Simulation summary

crystal & space group & functional & result \\
\hline
MnFeCoSi & F-43m & r²SCAN & number of electrons in occupied 3d states per Mn atom 6.0; occupied Mn 3d band centre relative to E$_{F}$ -2.16 eV; number of electrons in occupied 3d states per Fe atom 6.8; occupied Fe 3d band centre relative to E$_{F}$ -2.73 eV; number of electrons in occupied 3d states per Co atom 7.9; occupied Co 3d band centre relative to E$_{F}$ -2.60 eV \\
V2Ni9Zn & P4/mmm & r²SCAN & number of electrons in occupied 3d states per V atom 3.9; occupied V 3d band centre relative to E$_{F}$ -3.12 eV; number of electrons in occupied 3d states per Ni atom 8.9; occupied Ni 3d band centre relative to E$_{F}$ -2.42 eV; number of electrons in occupied 3d states per Zn atom 10; occupied Zn 3d band centre relative to E$_{F}$ -7.47 eV \\
LaAuSb$_{2}$ & P4/nmm, no. 129 & r2SCAN+rVV10 & number of electrons in occupied 5d states per La atom 2.3; occupied La 5d band centre relative to E$_{F}$ -2.65 eV; number of electrons in occupied 4f states per La atom 0.2; occupied La 4f band centre relative to E$_{F}$ -1.45 eV; number of electrons in occupied 5d states per Au atom 9.7; occupied Au 5d band centre relative to E$_{F}$ -4.66 eV \\
rhombohedral Pb₄LuSb₃O₁₃ & #160 & r²SCAN & number of electrons in occupied 2p states per O atom 5.0; centre of gravity of the occupied O 2p states with respect to the top of the valence band -2.46 eV \\